Calculated properties

Calculations on double perovskite LiLa<sub>2</sub>NbO<sub>6</sub> with MACE-MPA-0 (machine-learned potential) (remark: without LO-TO splitting) yield a highest phonon wavenumber at q = 0 (without LO–TO splitting) of 689 cm⁻¹.
With r2SCAN, we obtain for Sr2Au3In4Ga in P-4m2 a g(E<sub>F</sub>) of 0.42 per eV per atom.